Calculated properties

Task: estimate the r2SCAN result for In3P2As (Imm2).
Answer: cell volume 319.4 Å³, number of formula units Z 2 and volume per atom 26.62 Å³